Calculated properties

crystal; space group; theory; result
Cu₂PtNiAl₄; P4/mmm; MACE-MPA-0 (machine-learned potential); "unit cell volume (Z = 1) 105.2 Å³; volume per atom 13.15 Å³"
orthorhombic PtSi; Pnma; HSE06; "unit cell volume 119.4 Å³; number of atoms in the cell 8"
Na₂SiGeH₆; Pm; PBEsol+D3; "unit cell volume 120.4 Å³; number of atoms in the cell 10; volume per atom 12.04 Å³"
Sr₃WO₆; R3̄; HSE06; "unit cell volume (hexagonal axes) 957.0 Å³; number of atoms in the cell 60; volume per atom 15.95 Å³"